Calculated properties

Task: estimate the PET-OMat-S (machine-learned potential) result for Ta2ZrSi6 [C222, no. 21].
Answer: formation energy from the elements -0.48 eV atom⁻¹

Q: What does r²SCAN+rVV10 give for SrBiO2Cl [Cmcm]?
A: The formation energy from the elements is -2.30 eV atom⁻¹.

Task: estimate the r²SCAN result for RbPdH2F8 [P-1].
Answer: formation energy from the elements -1.71 eV atom⁻¹

Q: What does r²SCAN+U give for K2CeAcO4 [P2/m, no. 10]?
A: The formation energy from the elements is -2.90 eV atom⁻¹.

Q: What does r²SCAN give for HgZn3(CN2)4 [I-42m, no. 121]?
A: The formation energy from the elements is 0.02 eV atom⁻¹.

Task: estimate the r²SCAN+U+rVV10 result for FeC6O4Cl2·3H2O [C2/c, no. 15].
Answer: formation energy from the elements -0.81 eV atom⁻¹

Task: estimate the r²SCAN+rVV10 result for AgBr2Cl [Cm].
Answer: formation energy from the elements -0.31 eV atom⁻¹

Q: What does r²SCAN+U+rVV10 give for Ag3MoCl7 [Cm, no. 8]?
A: The formation energy from the elements is -0.77 eV atom⁻¹.